Calculated properties

According to r²SCAN with spin–orbit coupling, ruthenium diboride (RuB₂) in Pmmn (remark: The undoped crystal's own electrons and holes change the coefficient by 10 μV/K or more up to 10²¹ per cm³ at 300 K, up to 10²¹ at 600 K and up to 10²¹ at 900 K, and the second set's often at heavier doping and lower temperature too. Those values, of which some even have their sign reversed, hang on the overlap, and on giving electrons and holes the same relaxation time. r2SCAN can close a real gap. HSE06 gives these bands no gap) has a undoped Seebeck coefficient (a, 300 K) of 3 μV/K, a undoped Seebeck coefficient (a, 600 K) of 6 μV/K, a undoped Seebeck coefficient (a, 900 K) of 8 μV/K, a undoped Seebeck coefficient (b, 300 K) of 3 μV/K, a undoped Seebeck coefficient (b, 600 K) of 4 μV/K and a undoped Seebeck coefficient (b, 900 K) of 5 μV/K.
According to r²SCAN with spin–orbit coupling, BaBi₂Mg₂ in P3̄m1 (remark: The undoped crystal's own electrons and holes change the coefficient by 10 μV/K or more up to 10¹⁸ per cm³ at 600 K and up to 10¹⁹ at 900 K, and the second set's often at heavier doping and lower temperature too. Those values hang on the gap, and on giving electrons and holes the same relaxation time. r2SCAN usually makes a gap too narrow. HSE06 gives these bands a gap of 0.50 eV) has a undoped Seebeck coefficient (600 K) of -19 μV/K and a undoped Seebeck coefficient (900 K) of -29 μV/K.
According to HSE06 with spin–orbit coupling, antiperovskite CSc₃Tl has a undoped Seebeck coefficient (300 K) of -43 μV/K, a undoped Seebeck coefficient (600 K) of -10 μV/K and a undoped Seebeck coefficient (900 K) of 10 μV/K.
At the HSE06 with spin–orbit coupling level, digallium tritelluride (Ga₂Te₃) in I4₁md shows a undoped Seebeck coefficient (900 K) of -83 μV/K.
At the HSE06 with spin–orbit coupling level, nevskite (bismuth monoselenide) shows a undoped Seebeck coefficient (a, 300 K) of -27 μV/K, a undoped Seebeck coefficient (a, 600 K) of -29 μV/K and a undoped Seebeck coefficient (a, 900 K) of -36 μV/K.
At the HSE06 with spin–orbit coupling level, Nb₂Ru₃Si₂ in R3m shows a undoped Seebeck coefficient (600 K) of -249 μV/K and a undoped Seebeck coefficient (900 K) of -183 μV/K.
At the r²SCAN with spin–orbit coupling level, MgIn2Te4 in I-4 shows a undoped Seebeck coefficient (900 K) of -208 μV/K.
At the r²SCAN with spin–orbit coupling level, Bi₃InS₆ in Cmc2₁ (remark: The undoped crystal's own electrons and holes change the coefficient by 10 μV/K or more up to 10¹⁸ per cm³ at 900 K, and the second set's often at heavier doping and lower temperature too. Those values hang on the gap, and on giving electrons and holes the same relaxation time. r2SCAN usually makes a gap too narrow. HSE06 gives these bands a gap of 1.46 eV) shows a undoped Seebeck coefficient (600 K) of -149 μV/K and a undoped Seebeck coefficient (900 K) of -122 μV/K.